Cu2ZnGeSe2S2 (Pmn21) was studied in r²SCAN, where its unit cell volume (16 atoms) equals 321.4 Å³.
Within r²SCAN, Rb2PdSe2 (Immm) is found to have a volume of the unit cell (10 atoms) of 296.1 Å³.
Within r²SCAN, YTiMnGe2 (I-4m2) is found to have a cell volume V (Z = 2) of 185.4 Å³ and a volume per atom of 18.54 Å³.
PdNiCuGa (I-4m2) was studied in r²SCAN, where its unit-cell volume equals 100.6 Å³ and its number of formula units Z equals 2.
Ti3RuZn2 (P4/mmm) was studied in r²SCAN, where its volume of the unit cell (Z = 1) equals 89.81 Å³.
Within PBEsol, Zr2InN (R-3m) is found to have a cell volume (hexagonal axes) of 204.5 Å³ and a number of atoms in the cell of 12.
RuCu3Co5 (I-4m2) was studied in r²SCAN, where its unit cell volume (Z = 2) equals 246.7 Å³.
Ta5Se2 (I4/mmm) was studied in rev-vdW-DF2, where its volume of the conventional unit cell equals 263.4 Å³, its number of atoms in the cell equals 14 and its volume per atom equals 18.82 Å³.
Within r²SCAN, CaIr3In4 (P4/mmm) is found to have a unit-cell volume (Z = 1) of 172.7 Å³.
Li3W2N4 (P-6m2) was studied in r²SCAN, where its volume of the unit cell equals 164.3 Å³, its number of atoms in the cell equals 18 and its volume per atom equals 9.130 Å³.
Al4P2NSb (Pmm2) was studied in PBEsol, where its cell volume V equals 149.8 Å³, its number of atoms in the cell equals 8 and its volume per atom equals 18.72 Å³.
Rh2Ni7Cu19 (P4mm) was studied in PBE, where its cell volume equals 331.5 Å³, its number of atoms in the cell equals 28 and its volume per atom equals 11.84 Å³.
Au7Ag2 (P-31m) was studied in EAM (force field), where its cell volume V equals 151.7 Å³ and its number of formula units Z equals 1.
Within r²SCAN, AgCd (Pm-3m) is found to have a volume of the conventional unit cell (2 atoms) of 37.38 Å³.
Within r2SCAN+rVV10, YScHfSe5 (C2/m) is found to have a cell volume V of 822.4 Å³ and a number of atoms in the cell of 32.
La2SnO4 (P2_12_12_1) was studied in r2SCAN+rVV10, where its cell volume V equals 497.0 Å³ and its number of atoms in the cell equals 28.
Ti3S2Te4 (P3m1) was studied in rVV10, where its volume of the unit cell (9 atoms) equals 228.0 Å³.
Pd8GaGe2 (Immm) was studied in r²SCAN, where its conventional cell volume (22 atoms) equals 330.9 Å³.
Na3NbO4 (R3m) was studied in r²SCAN, where its unit cell volume (hexagonal axes, Z = 3) equals 325.9 Å³ and its volume per atom equals 13.58 Å³.
Sc3NiRu2In3 (P-62m) was studied in r²SCAN, where its unit cell volume (9 atoms) equals 164.2 Å³.
Within r²SCAN, LuRuH3 (Cmcm) is found to have a unit cell volume (Z = 4) of 190.4 Å³.
PbMgSb2I4 (P3m1) was studied in r2SCAN+rVV10, where its volume of the conventional unit cell (8 atoms) equals 298.5 Å³.
Within PW91, BaSrHfTiO6 (Cm) is found to have a unit cell volume (20 atoms) of 271.4 Å³.
Within r2SCAN+U, Zn2W3O8 (P63mc) is found to have a cell volume V (Z = 2) of 289.1 Å³ and a volume per atom of 11.12 Å³.